NHS2F6 in P1 by r2SCAN+D4 → total magnetic moment 0.00 μB per formula unit
Ti6O in P-31c by r2SCAN meta-GGA → magnetic moment 0.00 μB/formula unit
tetragonal Ba2 Sc1 Sn2 Zr1 in No. 115 by r2SCAN+rVV10 → magnetic moment 0.00 μB/formula unit
trigonal S14 W3 in No. 143 by HSE06+D3 → magnetic moment 0.00 μB per formula unit
KLiPuBr5 in C2/c by r2SCAN+rVV10 → total spin moment 5.00 μB/formula unit
rhombohedral Gd1 K1 O2 in No. 166 by MS-PBEl (remark: other calculations of this phase find no net moment) → M_tot 7.0 μB per formula unit
Pd2AuAl in I4/mmm by r2SCAN meta-GGA → magnetic moment per formula unit 0.00 μB
monoclinic Mo3 O11 Tc1 in No. 8 by r2SCAN+U → total spin moment 0.00 μB per formula unit
triclinic C22H34Co2N2O20 in No. 2 by r2SCAN+rVV10 → total spin moment 3.00 μB per formula unit
trigonal Nb1 S2 Ta1 Te2 in No. 164 by optB86b-vdW → magnetic moment 0.00 μB per formula unit
orthorhombic Cu1 Np1 Se3 Tl1 in No. 63 by r2SCAN+rVV10 → magnetic moment per formula unit 0.00 μB
monoclinic P3 Rb5 Sn1 in No. 14 by r2SCAN+rVV10 → magnetic moment 0.00 μB/formula unit
tetragonal Nb1 O6 Pb2 Ru1 in No. 123 by SCAN → net magnetic moment 0.00 μB/formula unit
Ti2GeSi3 in Pmmn by r2SCAN meta-GGA → magnetic moment per formula unit 0.00 μB
monoclinic Dy2 K1 Ni1 O5 in No. 14 by r2SCAN+U (remark: 4f moments left out; the magnetic order is undecided) → magnetic moment per formula unit 0.00 μB
Cu12Ga3Al in Im-3m by r2SCAN meta-GGA → net magnetic moment 0.00 μB/formula unit